Calculated properties

LiPd(10-11) deposited on Mo2C(101) by r2SCAN+rVV10 -> separation work 2.96 J m-2, shortest interatomic distance across the interface 2.10 Å, work function difference (film minus the substrate) -0.34 eV
ZrN(100) deposited on NaMgF3(101) by r2SCAN+rVV10 (remark: this method failed a lab check: work of separation) -> separation work 0.94 J m-2
MgSe(100) deposited on Rb2S3(110) by r2SCAN+rVV10 -> separation work 0.309 J m-2, shortest interatomic distance across the interface 2.57 Å, interfacial dipole 1.31 eV
ScPtSb(110) deposited on RbDyS2(10-14) by r2SCAN+rVV10 -> separation work 0.69 J m-2, shortest interatomic distance across the interface 2.62 Å, interfacial dipole 1.08 eV